At the DD-RSH-CAM level, a hafnium interstitial in HfSiO4 (hafnium silicate) (space group I4_1/amd) shows a ZPL energy for electron capture by the +4 charge state of 4.58 eV, an average vibrational quantum for electron capture by a centre of charge +4 of 56 meV and a PL FWHM (300 K, electron capture, initial charge +4) of 0.78 eV.

At the r2SCAN+D3(BJ) level, IrSnS4 (space group P2/m) shows an enthalpy of formation of -0.54 eV per atom.

According to r2SCAN, the (111) surface plane of Sc5Si6 (space group Cmmm) has a surface formation energy of 1.19 J m⁻².

At the HSE06 level, Mg on Ga's site next to Si on Ga's site in beta-Ga2O3 (space group C2/m) shows a net spin magnetic moment m_s at defect charge +1 of 1 μ_B and a net spin magnetic moment m_s at defect charge 0 of 0 μ_B.

At the r2SCAN level, Lu2Ta2O7 (space group Fd-3m) shows a DOS at E_F of 0.090 per eV per atom.

According to r2SCAN shifted to the HSE06 gap + spin-orbit coupling, Sr5Bi3H (space group I4/mcm) has a static index of refraction (electronic only) of 3.26, an electronic dielectric constant of 10.6, a refractive index at 589 nm of 3.69, a long-wavelength birefringence of 0.068, a Δn at 589 nm of 0.066 and an E_onset (direct absorption, α = 1/μm) of 1.06 eV.

According to r2SCAN, Zn2CrN3 (space group Cmc2_1) (evaluated at temperature T = 600 K) has a lattice thermal conductivity along the a axis of 10 W/m-K, a κ_lat (b axis) of 10 W/m-K and a lattice part of the thermal conductivity along c of 11 W/m-K.

According to MACE-MPA-0 (machine-learned potential), Y2Na2S2TeSe (space group Amm2) has a Voigt–Reuss–Hill shear modulus of 29.49 GPa, a Young's modulus (Voigt–Reuss–Hill average) of 73.69 GPa, an ω_max(Γ) of the simulation cell of 284.6 cm^-1, a mixing energy relative to YNaSSe and YNaSTe in the Cmmm structure of 2.490 meV per atom, a Hill-averaged Poisson ratio of 0.249 and a longitudinal sound velocity v_l (polycrystalline) of 4.683 km/s.